DFT results

Zr2CoRh in Pmn21 by r²SCAN → plasma frequency ω_p 2.62 eV, RMS Fermi velocity 3.16 ×10⁵ m/s, bulk resistivity × electron mean free path 24.1 ×10⁻¹⁶ Ω m², ħω_p,min 2.32 eV, Drude plasma energy (maximum over directions) 2.82 eV, ρλ along the most favorable axis 20.8 ×10⁻¹⁶ Ω m²